formula & symmetry & system & method & S at carrier concentration 1e+18 cm⁻³ and T = 900 K [μV K⁻¹] & S at carrier concentration 1e+19 cm⁻³ and T = 900 K [μV K⁻¹] & S at carrier concentration 1e+20 cm⁻³ and T = 900 K [μV K⁻¹] & S at carrier concentration 1e+21 cm⁻³ and T = 900 K [μV K⁻¹] \\
\hline
NaSr$_3$Be$_3$B$_3$O$_9$F$_4$ & R3m & p-type conduction & r2SCAN with spin–orbit coupling & 740 & 541 & 344 & 150 \\
Ba$_2$SrB$_2$O$_6$ & C2/m & p-type conduction & HSE06 with spin–orbit coupling & 825 & 627 & 429 & 234 \\